Calculated properties

Crystal; Symmetry; Case; Method; Remark; Result
orthorhombic ZnTe; Cmcm, No. 63; -; r²SCAN+rVV10; -; "bare Drude plasma energy 3.86 eV; unscreened plasma energy (minimum over polarisation directions) 2.61 eV; lowest plasmon frequency 15.75 eV; solar energy absorption of an opaque layer 63 %; T_vis of a 10 nm film 41 %; energy width ΔE of the hyperbolic window 0.15 eV"
tetragonal Ru2FeTi3; P4/mmm, No. 123; -; r2SCAN; metallic, and in good metals electrons carry most of the heat; "K/μ 1.85; longitudinal sound velocity 6.59 km/s; transverse sound velocity 3.69 km/s; average sound velocity 4.11 km/s; θD 508 K; minimum lattice thermal conductivity 1.3 W/(m K)"
cubic Ru2WLi; Fm-3m, No. 225; -; r²SCAN+DMFT at 600 K with a fixed double counting; -; magnetic-ion share of the DMFT DOS at the gap edge where that share is smaller (0 if gapless or if a wide band sets the gap) 0.00 %
K5Eu2Si4O13F; P21/m; -; r2SCAN; -; "mh* along b 19 m_e; m*h,a 32 m_e"
P213 PdGa(110) on P4/mmm TiAl(101); -; -; r²SCAN+rVV10; -; "work of separation (WoS) 3.21 J/m2; shortest interatomic distance across the interface 2.33 Å; contact potential 0.18 eV"
baddeleyite-type TaNO; -; pressurized to 15 GPa; r2SCAN; doubtful; mh* (harmonic average over directions) 1.338 m_e
SrPt6As2; Pa-3; -; PBEsol; -; net spin moment 0.00 μ_B/atom
BaPtH6; R-3m; -; r²SCAN shifted to the HSE06 gap; -; "refractive index n (λ → ∞) 2.06; high-frequency dielectric constant ε∞ 4.22; real refractive index (589 nm) 2.13; birefringence Δn at long wavelengths 0.005; birefringence (λ = 589 nm) 0.007; Abbe number (νd) 20"
rhombohedral Sn3P4; R-3m, No. 166; -; r²SCAN+rVV10; -; "bare Drude plasma energy 2.48 eV; unscreened plasma energy (minimum over polarisation directions) 2.42 eV; lowest plasmon frequency 16.21 eV; solar energy absorption of an opaque layer 54 %; T_vis of a 10 nm film 24 %; energy width ΔE of the hyperbolic window 0.00 eV"
RbKOsF6; P312; -; r2SCAN; -; splitting between the highest spin-up and highest spin-down valence states 0.61 eV
P63/mmc Ti(10-11) deposited on P4/nmm Bi2OS2(001); -; -; r²SCAN+rVV10; -; shortest interatomic distance across the interface 2.29 Å
SrBi2HfO6; R3; -; r²SCAN + SOC; -; "valence-band spin-splitting energy 24 meV; conduction-band spin splitting 600 meV"